First-principles data

formula; symmetry; system; functional; remark; result
HfZrO4 (HZO); Pc, #7; defect pair of a gallium atom occupying a hafnium lattice site and a tungsten atom occupying a hafnium lattice site (Ga_Hf–W_Hf), an ordered alloy; HSE06; "some electrons of Ga_Hf–W_Hf(-4) may be the host's own; a level of Ga_Hf–W_Hf may be missing"; "transition level above valence band (-2/-4) 5.13 eV; transition level below conduction band (-2/-4) 0.46 eV"
2H-WSe2; P63/mmc; vacancy of Se next to a vacancy of W; r2SCAN; "v_Se–v_W(-3) may not be converged; the host may rearrange around v_Se–v_W(-2)"; transition level above valence band (-2/-3) 1.22 eV